First-principles data

At the DFT (r2SCAN) level, the La-Cu-Al compound La2Cu2Al (Immm) shows a unit cell volume of 224.8 Å³, a number of atoms in the cell of 10 and a volume per atom of 22.48 Å³.
According to revPBE, ScGeSbTe4 (Cccm) has a unit cell volume of 905.3 Å³ and a number of atoms in the cell of 28.